DFT results

Task: estimate the r2SCAN+U result for Ca2NiPtO6 (P21/c) (at 600 K).
Answer: median free path (heat carriers) 10 nm, median speed (heat carriers) 2.9 km/s and median lifetime (heat carriers) 3.0 ps

Q: What does r2SCAN+rVV10 give for MgInSb (Pnma) (300 K)?
A: The median free path (heat carriers) is 10 nm, the median speed (heat carriers) is 1.4 km/s and the median lifetime (heat carriers) is 7.9 ps.

Task: estimate the r2SCAN result for VSbO4 (P21/c) (600 K).
Answer: median free path (heat carriers) 32 nm, median speed (heat carriers) 4.1 km/s and median lifetime (heat carriers) 6.9 ps

Q: What does r2SCAN give for Co21Ga2B6 (Fm-3m) (at 600 K)?
A: The median free path (heat carriers) is 8.6 nm, the median speed (heat carriers) is 2.8 km/s and the median lifetime (heat carriers) is 3.2 ps.

Q: What does r2SCAN give for Sr2MgMoO6 (I4/m) (at 300 K)?
A: The median free path (heat carriers) is 2.1 nm, the median speed (heat carriers) is 2.7 km/s and the median lifetime (heat carriers) is 0.92 ps.

Q: What does r2SCAN+rVV10 give for Ra2MgCl6 (P21/c) (300 K)?
A: The median free path (heat carriers) is 5.4 nm, the median speed (heat carriers) is 1.2 km/s and the median lifetime (heat carriers) is 4.4 ps.

Q: What does r2SCAN+U give for MgNi2IrO6 (R3) (300 K)?
A: The median free path (heat carriers) is 62 nm, the median speed (heat carriers) is 3.3 km/s and the median lifetime (heat carriers) is 17 ps.

Task: estimate the r2SCAN+U result for goethite (FeO(OH)) (Pnma) (at 300 K).
Answer: median free path (heat carriers) 46 nm, median speed (heat carriers) 3.7 km/s and median lifetime (heat carriers) 11 ps

Task: estimate the r2SCAN result for MgTeO4 (P2/c) (at 600 K).
Answer: median free path (heat carriers) 20 nm, median speed (heat carriers) 3.4 km/s and median lifetime (heat carriers) 5.5 ps

Q: What does r2SCAN+U give for β′-LiNiPO4 (300 K)?
A: The median free path (heat carriers) is 29 nm, the median speed (heat carriers) is 3.9 km/s and the median lifetime (heat carriers) is 6.7 ps.

Q: What does r2SCAN+rVV10 give for RbI3 (Pnma) (300 K)?
A: The median free path (heat carriers) is 5.3 nm, the median speed (heat carriers) is 0.97 km/s and the median lifetime (heat carriers) is 4.8 ps.

Task: estimate the r2SCAN result for Ce3AgGeS7 (P63) (at 300 K).
Answer: median free path (heat carriers) 25 nm, median speed (heat carriers) 2.3 km/s and median lifetime (heat carriers) 13 ps